First-principles data

r2SCAN+U+rVV10 run on FePO4·H2O (space group #15) finished: cell volume V (Z = 4) = 344.5 Å³
HISS run on Hg2SeTe (space group #160) finished: cell volume V (hexagonal axes) = 760.0 Å³, number of formula units Z = 6, volume per atom = 31.67 Å³
r2SCAN run on ScMn3Si (space group #225) finished: cell volume V = 1829 Å³, number of atoms in the cell = 120, volume per atom = 15.24 Å³
SevenNet-l3i5 (machine-learned potential) run on rocksalt vanadium(III) nitride (space group #225) finished: cell volume V (Z = 4) = 70.19 Å³
r2SCAN run on Mg2Hg3Zn3Te8 (space group P3m1) finished: cell volume V (16 atoms) = 519.4 Å³
MACE-MPA-0 (machine-learned potential) run on Mg7Zr (space group #225) finished: cell volume V (Z = 4) = 730.9 Å³
r2SCAN run on Cu6SnSi2S9 (space group Cc) finished: cell volume V = 1313 Å³, number of formula units Z = 4, volume per atom = 18.24 Å³
PBEsol run on Co3Pt2Si10 (space group #139) finished: cell volume V = 412.3 Å³, number of formula units Z = 2, volume per atom = 13.74 Å³